{"compound": "InAl4As2Sb3", "space_group": "Cm", "method": "r²SCAN", "cell volume V [Å³]": 551.7, "number of formula units Z": 2}
{"compound": "LiW4Si9P15", "space_group": "P-3m1", "method": "r2SCAN+rVV10", "conventional cell volume (Z = 2) [Å³]": 1081, "volume per atom [Å³]": 18.64}
{"compound": "YLaSb2Te2", "space_group": "P4mm", "method": "MACE-MPA-0 (machine-learned potential)", "cell volume (Z = 1) [Å³]": 181.3}
{"compound": "ZnPdP", "space_group": "F-43m", "method": "vdW-DF-cx", "volume of the conventional unit cell (Z = 4) [Å³]": 188.8}